Simulation summary

Task: estimate the r2SCAN shifted to the HSE06 gap result for NaInOS [Pmc21].
Answer: long-wavelength refractive index 1.93, electronic contribution to the dielectric constant 3.74, real part of the complex refractive index at 589 nm 2.01, optical anisotropy Δn in the long-wavelength limit 0.135, birefringence (λ = 589 nm) 0.158 and Abbe no. 15

Task: estimate the r2SCAN shifted to the HSE06 gap result for ErZn₃P₃ [P6₃/mmc].
Answer: long-wavelength refractive index 3.29, electronic contribution to the dielectric constant 10.8, real part of the complex refractive index at 589 nm 3.97, optical anisotropy Δn in the long-wavelength limit 0.034, birefringence (λ = 589 nm) 0.028 and photon energy hν at the 1 per micron onset of direct absorption 2.15 eV

Task: estimate the r2SCAN shifted to the HSE06 gap result for Li4CuTaO6 [C2].
Answer: long-wavelength refractive index 2.15, electronic contribution to the dielectric constant 4.60, real part of the complex refractive index at 589 nm 2.29, optical anisotropy Δn in the long-wavelength limit 0.145, birefringence (λ = 589 nm) 0.190 and Abbe no. 8.0

Q: What does r2SCAN shifted to the HSE06 gap give for Mg₃Ga₂Cr₁₂Se₂₄ [I4̄m2]?
A: The long-wavelength refractive index is 3.01, the electronic contribution to the dielectric constant is 9.04, the real part of the complex refractive index at 589 nm is 3.57, the optical anisotropy Δn in the long-wavelength limit is 0.010, the birefringence (λ = 589 nm) is 0.077 and the photon energy hν at the 1 per micron onset of direct absorption is 1.41 eV.

Q: What does r2SCAN shifted to the HSE06 gap give for La₆OsO₁₂ [R3̄]?
A: The long-wavelength refractive index is 2.15, the electronic contribution to the dielectric constant is 4.63, the real part of the complex refractive index at 589 nm is 2.18, the optical anisotropy Δn in the long-wavelength limit is 0.134, the birefringence (λ = 589 nm) is 0.134 and the photon energy hν at the 1 per micron onset of direct absorption is 1.55 eV.

Q: What does r2SCAN shifted to the HSE06 gap give for AgRhS₂ [P6₃/mmc]?
A: The long-wavelength refractive index is 3.22, the electronic contribution to the dielectric constant is 10.3, the real part of the complex refractive index at 589 nm is 4.14, the optical anisotropy Δn in the long-wavelength limit is 0.040, the birefringence (λ = 589 nm) is 0.791 and the photon energy hν at the 1 per micron onset of direct absorption is 1.99 eV.

Q: What does r2SCAN shifted to the HSE06 gap give for LaGa2AlS6 [C2/c]?
A: The long-wavelength refractive index is 2.33, the electronic contribution to the dielectric constant is 5.44, the real part of the complex refractive index at 589 nm is 2.45, the optical anisotropy Δn in the long-wavelength limit is 0.089, the birefringence (λ = 589 nm) is 0.099 and the Abbe no. is 15.

Task: estimate the r2SCAN shifted to the HSE06 gap result for Ca₃ZnO₄ [Cmmm].
Answer: long-wavelength refractive index 1.90, electronic contribution to the dielectric constant 3.61, real part of the complex refractive index at 589 nm 1.94, optical anisotropy Δn in the long-wavelength limit 0.015, birefringence (λ = 589 nm) 0.016 and Abbe no. 37